| Compound | Symmetry | Case | Method | Remark | Result | lab value |
|---|---|---|---|---|---|---|
| Ni2O3 | Ia-3 | - | r2SCAN+U | - | principal EFG component Vzz at the O site 4.60 ×10²¹ V/m²; oxygen electric field gradient (EFG) asymmetry parameter 0.66; O quadrupolar coupling magnitude 2.85 MHz; max. NQR freq. (O) 0.796 MHz | - |
| α-BiB3O6 | C2 | - | HSE06, of the electrons alone, at long wavelengths | - | birefringence magnitude 0.155; refr. index 1.755 | refractive index 1.8111 (at 589 nm, middle principal value) |
| Ba3Cr2SbO9 | Ama2 | - | r2SCAN+U | has imaginary modes; without LO-TO splitting | highest-frequency Γ mode without LO–TO splitting 762 cm^-1 | - |
| YMg2 | Fd-3m | - | r2SCAN, from the Fermi surface | - | ⟨ħω_p⟩ 3.77 eV | - |
| Mg6RhIr2 | P-3m1 | - | r2SCAN | - | mean Bader charge on magnesium atoms 1.53 e; mean Bader charge on rhodium atoms -1.79 e; mean Bader charge on iridium atoms -3.70 e | - |
| Cs2Ag(CO3)2 | C2/m | - | HSE06 | - | theoretical E_gap 1.82 eV | - |
| Zr3Co2Cu | P4/mmm | - | r2SCAN | - | cell parameter a 3.200 Å; cell length c 9.540 Å; mass density 7.737 g cm⁻³; nearest-neighbor distance averaged over all atoms 2.753 Å; minimum distance from Co to its nearest neighbors 2.737 Å; longest Co bond length in the first coordination shell 3.230 Å | - |
| MgPd9Al2 | P4/mmm | - | r2SCAN | - | average QTAIM atomic volume of Mg 5.4 Å^3; average QTAIM atomic volume of Pd 17.5 Å^3; average QTAIM atomic volume of Al 7.1 Å^3 | - |
| Rb2SrU2S7 | I4/mmm | - | r2SCAN+rVV10 | - | principal EFG component Vzz at the Rb site -0.35 ×10²¹ V/m²; rubidium electric field gradient (EFG) asymmetry parameter 0.03; Rb quadrupolar coupling magnitude 1.14 MHz; max. NQR freq. (Rb) 0.570 MHz; principal EFG component Vzz at the Sr site -0.26 ×10²¹ V/m²; strontium electric field gradient (EFG) asymmetry parameter 0.02 | - |
| RbLuSe2 | R-3m | - | r2SCAN+rVV10 | - | Lu quadrupolar coupling magnitude 206 MHz; max. NQR freq. (Lu) 44.2 MHz; principal EFG component Vzz at the Se site -0.69 ×10²¹ V/m²; selenium electric field gradient (EFG) asymmetry parameter 0.00 | - |
| K2Mn3V2O8(CO3) | P63/m | - | HSE06 | - | largest absolute integrated magnetization in any Mn atomic sphere 4.19 μ_B | - |
| Hf2Mn3Ni | R-3m | - | r2SCAN | - | bulk modulus B 113 GPa | - |
| ZnZrF6 (zinc hexafluorozirconate) | R-3 | - | r2SCAN | - | highest lattice vibrational frequency 648 cm^-1; phonon band center 264 cm^-1; Debye temperature from the mean lattice vibrational frequency 506 K; largest phonon band gap 130 cm^-1; zero-point energy (ZPE) 49.0 meV per atom; specific heat at constant volume at 298 K 0.627 kJ/(kg K) | - |
| Ba3Y2WO9(01-11) surface | P-3m1 | outermost layer Y2WO6, subsurface O, from the bulk band edges | r2SCAN | - | surface electron affinity χ 1.98 eV | - |
| Cd5Te4S | R3m | - | r2SCAN+rVV10 | - | mass density 5.63 g cm⁻³; energy above the convex hull of competing phases 31 meV per atom; atomization energy per atom 2.51 eV atom⁻¹ | - |
| Ti4Ir2Zn3 | C2/m | - | r2SCAN | - | Fermi-level density of states 0.73 per eV per atom | - |